At the r²SCAN+U level, Ca3MgFe2C6O18 (No. 2) shows an electron DOS effective mass of 4.2 m0, an effective conduction band density of states (300 K) of 2.1e+20 cm^-3, an energy separation to the next conduction band of the same spin of 0.04 eV, a density of states effective mass of holes of 27 m0, an effective valence band density of states (300 K) of 3.4e+21 cm^-3 and an energy offset ΔE to the next same-spin valence band of 0.00 eV.
At the DFT-HSE06 level, AlYSe3 (No. 6) shows an E_f of -1.6 eV atom⁻¹.
According to DFT-r2SCAN, Mn5VSi2 (No. 166) has a nearest-neighbour Mn–Mn distance of 2.42 Å, a closest Mn–Si contact distance of 2.42 Å and a closest V–Mn contact distance of 2.45 Å.
According to r²SCAN + spin-orbit coupling, Bi2FeHf3Sc3 (No. 189) has an orbital moment μL of Sc for spins parallel to the c axis of -0.003 μB.
At the r²SCAN+U level, Rb2NaNpF6 (C2/m) shows a magnitude of the Np spin magnetic moment with spin-orbit coupling of 3.30 μB and a net μ_spin (SOC) of 3.88 μB per formula unit.
According to DFT-r2SCAN, Sn6Mg5 (No. 12) has a volume of 25 Å^3/atom.
At the r²SCAN+rVV10 level, the neutral V_Bi defect in Bi5HfLa3 (No. 193) (site 4d at 1/3 2/3 0, Bi-rich) shows a defect formation energy of 1.7 eV.
According to DFT-r2SCAN, Ru4CaB4 (No. 142) has a net magnetization of 0.0 Bohr magnetons per atom.
At the rSCAN level, HfCu2 (P6/mmm) shows a mean density of states in a window of roughly ±0.2 eV centred on EF of 0.444 states/eV per atom and an average band velocity magnitude at EF of 4.734 10⁵ m/s.
According to Boltzmann equation in r²SCAN, MoF3 (No. 167) (remark: without scattering by spins) has a κL anisotropy (max/min) at 300 K from the r²SCAN phonon BTE of 1.71, a minimum over directions of the lattice thermal conductivity κl at 300 K from r2SCAN Boltzmann transport of 6.21 W/m-K and an average lattice thermal conductivity at 300 K (r2SCAN) of 7.67 W/m-K.
According to r²SCAN+rVV10, MnSrBaSe3 (No. 62) (at 300 K) has a median vg (heat carriers, highest-κ direction) of 1.4 km s⁻¹ and a median τ of heat-carrying phonons along the κ_max direction of 6.8 ps.
At the DFT-r2SCAN level, PdRhTa (No. 107) shows a real part of the dielectric function at 633 nm of 14 and an absorptive part ε2 of the complex permittivity for 633 nm light of 12.
According to r²SCAN with HSE06 band edges, Pr on Ce's site in CeSiO4 (I41/amd) (in the growth that favours it most) (remark: further charges may be stable) has a ΔHf (EF = E_VBM + Eg/2) of 0.89 eV.
According to DFT-r2SCAN, Co3Cr4Y2C3 (No. 15) has a density of electronic states at εF of 0.53 per eV per atom.
According to DFT-PBEsol, Ge7Si2C3 (P3m1) has a volume of 16 Å^3/atom.
According to HSE06 + spin-orbit coupling, holes in GaSr2GeP (No. 11) has a (PF/τ)_max (300 K) of 4.7 ×10¹⁰ W/(m K² s), a (PF/τ)_max (600 K) of 13 ×10¹⁰ W/(m K² s) and a (PF/τ)_max (900 K) of 20 ×10¹⁰ W/(m K² s).
According to DFT-r2SCAN, InPt2Y2 (No. 65) has a width of the photon-energy range with hyperbolic dispersion of 0.00 eV and an interband ε2 averaged over 800–2500 nm of 30.
According to DFT-HSE06, InTlP2S6 (No. 2) has a calculated energy band gap of 2.8 eV.
At the r²SCAN+rVV10 level, Gd2CI2 (No. 164) shows an electric field gradient (EFG) Vzz at gadolinium nuclei of 1.67 ×10²¹ V/m², an asymmetry parameter of the electric field gradient at Gd of 0.21, a modulus of the gadolinium nuclear quadrupole coupling e²Qq/h of 51.4 MHz, a highest Gd NQR frequency of 25.9 MHz, an electric field gradient (EFG) Vzz at carbon nuclei of 0.184 ×10²¹ V/m² and an asymmetry parameter of the electric field gradient at C of 0.14.
At the DFT-r2SCAN level, La3ReO8 (Cmcm) shows a band gap pressure coefficient of -6.2 meV/GPa, a calculated band gap volume deformation potential of 0.80 eV, a calculated hydrostatic deformation potential of the lowest direct gap (dE/d ln V) of 1.27 eV and an inverse volume compressibility of 128 GPa.
According to r²SCAN+rVV10, IrO2(101) (P4_2/mnm) on CdSe(10-10) (P6_3mc) has a minimum distance across the interface d_min of 2.31 Å and an interfacial dipole energy of 0.02 eV.
As measured, Ni2P (P-62m) has a formation enthalpy of -44 kcal/mol (298 K). According to rev-vdW-DF2, hexagonal Ni2P has an E_f of -0.5 eV atom⁻¹.
According to r²SCAN+rVV10, C23H27BrO4 (No. 1) has a C11 of 18.9 GPa, a C12 of 10.6 GPa, a C13 of 6.9 GPa, a C22 of 20.4 GPa, a C23 of 8.1 GPa and a C33 of 19.5 GPa.
According to HSE06+D3(BJ), LaHBr2 (No. 194) has an E_f of -2.0 eV atom⁻¹.